According to r²SCAN, MnFe2PtCo2 (space group P4mm) (remark: doubtful: it relaxed to a cell whose proportions differ from the given one's by over 8%) has a volume of the conventional unit cell of 75.51 Å³ and a number of atoms in the cell of 6.

According to PET-OMat-S (machine-learned potential), Al4Te (space group P42/nmc) has a unit-cell volume of 212.9 Å³, a number of formula units Z of 2 and a volume per atom of 21.29 Å³.

According to r²SCAN+rVV10, Cs2CuSbSe4 (space group Fddd) has a volume of the unit cell of 2127 Å³ and a number of atoms in the cell of 64.

At the PBE+D3(BJ) level, K2Hg3Ge2Se8 (space group C2) shows a unit cell volume (30 atoms) of 874.7 Å³.

At the PBEsol level, Ga2InP2As (space group Imm2) shows a unit cell volume (Z = 2) of 270.5 Å³.

According to r²SCAN, Ge2Si2O7 (space group C2) has a unit cell volume (22 atoms) of 236.1 Å³.

At the optB86b-vdW level, AuSbAs (space group P3m1) shows a conventional cell volume (3 atoms) of 66.57 Å³.

At the PBEsol+D3(BJ) level, BaHfSb2O8 (space group P-3m1) shows a volume of the conventional unit cell (12 atoms) of 207.4 Å³ and a volume per atom of 17.29 Å³.

At the PBEsol level, AgAlGeSe3S (space group P1) shows a unit cell volume of 165.2 Å³ and a number of formula units Z of 1.

According to PBEsol, LiZnSeH (space group R-3m) has a conventional cell volume (hexagonal axes) of 372.9 Å³ and a number of formula units Z of 6.

At the r²SCAN level, Nb6MoRu (space group Pm-3) shows a unit cell volume of 138.6 Å³ and a number of formula units Z of 1.

According to PET-OMat-S (machine-learned potential), Cu2GeS2Te (space group Imm2) has a unit cell volume of 255.9 Å³, a number of atoms in the cell of 12 and a volume per atom of 21.33 Å³.